Simulation summary

stannite copper zinc germanium selenide (space group I-42m) / DFT (PBEsol) (remark: doubtful) / average lattice thermal conductivity at 300 K 7.690 W/(m K) / phonon thermal conductivity perpendicular to the c-axis at 300 K 7.891 W/(m K) / κph ∥ c at 300 K 7.289 W/(m K) / mean phonon thermal conductivity κph at 300 K, excluding phonon-isotope scattering 7.819 W/(m K) [measured: Cu2ZnGeSe4 (phase not stated): thermal conductivity 3.21 W/(m K) (300 K)]